Pt3Cu2 (P4/m), (110) surface, 8.6 Å film by r2SCAN => average nearest-neighbour interatomic distance 2.588 Å, film thickness measured between the outermost atomic centers 7.553 Å, shortest nearest-neighbor distance 2.519 Å
SrGeWO6 (P312) by r2SCAN => volume 13 Å³/atom
CaV4O10 (Pmm2) by r2SCAN+U shifted to the HSE06 gap => calculated absorption threshold measured from the band-gap energy 0.04 eV, threshold energy for direct absorption of 10 per micrometer 4.17 eV, α_dir(589 nm) 2.3 per μm, limiting efficiency of a 0.5-micrometre-thick solar cell based on the direct absorption spectrum 10.6 %
Na2Ca3PbO6 (C2/m) by r2SCAN => m*_DOS (electrons) 0.46 mₑ, effective DOS Nc (T = 300 K) 7.9e+18 cm⁻³, energy distance from the lowest conduction band to the next 4.71 eV, hole effective mass mh* 3.1 mₑ, hole DOS effective mass 8.3 mₑ, effective density of states for holes at T = 300 K 6e+20 cm⁻³
Rb2PuF6 (P-3m1) by r2SCAN => formation energy -3.5 eV per atom
BiScO3 (C2/c), Sc(2p) photoemission peak, reference: scandium, in space group 194 by r2SCAN => binding energy relative to the valence band maximum 398.56 eV, core-level binding energy shift 0.26 eV, initial-state core-level shift -2.19 eV, final-state contribution to the CLS 2.46 eV
Ce3(BO3)S3 (P-1) by HSE06 => calculated bandgap energy 2.1 eV
a-Al42.86N14.29O42.86, Ge atom occupying an Al site by HSE06 (remark: this method missed its lab check in oxides; a learned potential made the glass) => std. dev. over sites, vertical level vs. VBM, 0 → +1 0.33 eV, std. dev. over sites, vertical level vs. VBM, 0 → -1 0.39 eV, std. dev. over sites, vertical level vs. VBM, -1 → 0 0.52 eV
Au5In2Ga2 (C2/m) by r2SCAN (remark: elastically unstable) => C46 -5.2 GPa
Sc2Ag4In (R-3m) by r2SCAN => hyperbolic window width 0.00 eV, avg. Im ε_inter for λ from 800 to 2500 nm 27
monoclinic NiCo2Se4 by r2SCAN => Ni 3d PDOS at EF (states/eV/Ni atom) 0.58, Co 3d PDOS at EF (states/eV/Co atom) 0.37, Se 4p PDOS at EF (states/eV/Se atom) 0.23
delta-Ni2Al3 (P-3m1) by r2SCAN => CIELAB lightness 72, CIE a* 1, b* (CIELAB color) 6, metric chroma C*ab 6
Sr2AgHfS5 (Cmc2_1) by r2SCAN => Ag 4d PDOS at EF (states/eV/Ag atom) 0.45, Sr 4d PDOS at EF (states/eV/Sr atom) 0.046, Hf 5d PDOS at EF (states/eV/Hf atom) 0.066, S 3p PDOS at EF (states/eV/S atom) 0.41
PbGeTe2 (R3m) by HSE06 => calculated bandgap energy 1.1 eV
VPt9Sn2 (P4/mmm) by r2SCAN => average partial charge on vanadium by Bader partitioning 1.45 e, average partial charge on platinum by Bader partitioning -0.43 e, average partial charge on tin by Bader partitioning 1.22 e
La3CuAu3 (Imm2) by r2SCAN => volume 26 Å³/atom
YCu2Ge (Cmcm) by r2SCAN => unscreened Drude plasma energy 4.17 eV, minimum Drude plasma frequency over polarization directions 3.38 eV, energy of the lowest-lying plasmon 15.12 eV, solar absorptivity of the opaque material 47 %, visible light transmittance of a 10 nm film 23 %, hyperbolic window width 0.00 eV
C16H20N2OS (P-1) by r2SCAN+rVV10 => energy above the hull (EAH) 131 meV/atom, cohesive energy 4.77 eV per atom, density 1.30 g cm⁻³
skutterudite CoAs3 (Im-3), 600 K by r2SCAN => frequency at which the normalised accumulated lattice thermal conductivity for 100 nm crystallites reaches 50% 83 cm^-1, frequency at which the normalised accumulated lattice thermal conductivity for 100 nm crystallites reaches 90% 205 cm^-1
Sc2TiC2Bi2 (R-3m) by r2SCAN+D4 => interlayer sliding barrier 0.79 meV Å⁻², interlayer sliding barrier (at the harder gap if there are two) 0.79 meV Å⁻²
Th2TiAl3 (R-3m), (11-20) slab by r2SCAN => surface energy per unit area 1.5 J/m2
Mg2Pt5Ge (Pbam) by r2SCAN => Pt 5d orbital occupancy per atom 9.2, centroid of the occupied Pt 5d PDOS (EF = 0) -3.54 eV, Ge 4s orbital occupancy per atom 1.4, centroid of the occupied Ge 4s PDOS (EF = 0) -10.01 eV, Ge 4p orbital occupancy per atom 3.0, centroid of the occupied Ge 4p PDOS (EF = 0) -4.90 eV
Ag2TaSbO6 (R-3), (01-18) slab by r2SCAN => surface energy per unit area 1.1 J/m2
tetragonal titanium hydride (101)/tetragonal thulium oxyiodide (001) stack by r2SCAN+rVV10 => smallest cross-interface atomic separation 3.03 Å, interface dipole 0.58 eV